TaCoRh [C2/m] (-1.5% biaxial strain in the (001) plane, other dimensions held) was studied in DFT (PBEsol), where its lowest zone-center optical phonon frequency (negative if imaginary) equals 113.4 cm^-1.
Within DFT (PBEsol), ordered ZnS$_{0.25}$Se$_{0.75}$ [P3m1] (at 6 GPa) is found to have a lowest zone-center optical phonon frequency (negative if imaginary) of 38.64 cm^-1.
Within DFT (LDA), SnSe [Fmm2] (at 3 GPa) is found to have a lowest zone-center optical phonon frequency (negative if imaginary) of 45.31 cm^-1.
MgCu2VTe4 [I-42m] was studied in PET-OMat-S (machine-learned potential), where its lowest zone-center optical phonon frequency (negative if imaginary) equals 49.53 cm^-1.
PdHgIn$_4$ [P4/mmm] was studied in DFT (LDA), where its lowest zone-center optical phonon frequency (negative if imaginary) equals 54.78 cm^-1.
Within DFT (r2SCAN), CdAs$_2$ [I4$_1$22] (-3% (110) biaxial strain) is found to have a lowest zone-center optical phonon frequency (negative if imaginary) of 48.33 cm^-1.
Within DFT (PBEsol), Ba$_3$V$_2$O$_8$ [R$\bar{3}$m] (-1% (0001) biaxial strain) is found to have a lowest zone-center optical phonon frequency (negative if imaginary) of 35.60 cm^-1, a mean electronic dielectric constant ε$_∞$ of 4.062, a mean long-wavelength refractive index of 2.015 and an extraordinary minus ordinary refractive index of 0.011.
Within DFT (PBEsol), BaRhCl6 [R-3m] is found to have a lowest zone-center optical phonon frequency (negative if imaginary) of -41.15 cm^-1.
Within DFT (PBEsol), Nb$_4$N$_5$ [I4/m] ([100] axis strained uniaxially by +1.5%) is found to have a lowest zone-center optical phonon frequency (negative if imaginary) of 128.3 cm^-1.
Within BLYP+D3(BJ)+SOC, NaCdIrH$_6$ [F$\bar{4}$3m] is found to have a lowest zone-center optical phonon frequency (negative if imaginary) of 79.86 cm^-1.
Within hybrid DFT (HSE06), PtGe2 [Pnnm] is found to have a lowest zone-center optical phonon frequency (negative if imaginary) of 74.86 cm^-1.
Within DFT (PBEsol), In$_2$AlNAs$_2$ [P3m1] is found to have a lowest zone-center optical phonon frequency (negative if imaginary) of 36.50 cm^-1.
Within DFT (r2SCAN), ZrTiZn4 [F-43m] (+0.75% biaxial strain in the (001) plane) is found to have a lowest zone-center optical phonon frequency (negative if imaginary) of 108.4 cm^-1.
Within DFT (PBEsol), Zr2Ti3VO2 [Imm2] (-2.4% uniaxial strain along [010]) is found to have a lowest zone-center optical phonon frequency (negative if imaginary) of 145.0 cm^-1.
Within DFT (PBEsol), Ta2MoIr [P4/mmm] (remark: doubtful: differences from other cells or methods may come from unequal k-meshes, smearings or other settings) is found to have a lowest zone-center optical phonon frequency (negative if imaginary) of 107.2 cm^-1.
Within DFT (PBEsol), MgInAlO$_4$ [Imma] is found to have a lowest zone-center optical phonon frequency (negative if imaginary) of 104.4 cm^-1, a mean electronic dielectric constant ε$_∞$ of 3.634, a Tr(κ$_L$)/3 at 300 K of 16.25 W m-1 K-1, a direction-averaged lattice contribution to the thermal conductivity at 300 K with every element isotopically pure of 16.34 W m-1 K-1 and a mean long-wavelength refractive index of 1.906.
Within DFT (PBEsol), rutile SnO$_2$ [P4$_2$/mnm] (biaxially strained by -3.6% in the (100) plane, cell otherwise fixed) is found to have a lowest zone-center optical phonon frequency (negative if imaginary) of 123.7 cm^-1.
Within DFT (r2SCAN), MgBeSn$_2$P$_2$As$_2$ [P1] (+1% (001) biaxial strain) is found to have a lowest zone-center optical phonon frequency (negative if imaginary) of 83.71 cm^-1.
Within rVV10, ScHBrI [P63mc] (on the lattice of YHBrI) is found to have a lowest zone-center optical phonon frequency (negative if imaginary) of 12.85 cm^-1.
MgSnPAs [R3m] was studied in hybrid DFT (HSE06), where its lowest zone-center optical phonon frequency (negative if imaginary) equals 69.39 cm^-1.
Within hybrid DFT (HSE06), VSe [P63/mmc] (-1.6% biaxial strain in the (0001) plane) (remark: not the ground state) is found to have a lowest zone-center optical phonon frequency (negative if imaginary) of 160.3 cm^-1.
Nb$_3$Ni$_2$ [I4/mmm] was studied in MACE-MPA-0 (machine-learned potential), where its lowest zone-center optical phonon frequency (negative if imaginary) equals 106.6 cm^-1.
TiRh3 [Pm-3m] was studied in DFT (r2SCAN), where its lowest zone-center optical phonon frequency (negative if imaginary) equals 166.3 cm^-1, its electron-phonon mass enhancement parameter λ equals 0.419 and its 300 K electron mean free path equals 7.107 nm.
Y6Hg2AlIn3 [I4mm] was studied in DFT (r2SCAN), where its lowest zone-center optical phonon frequency (negative if imaginary) equals 45.02 cm^-1.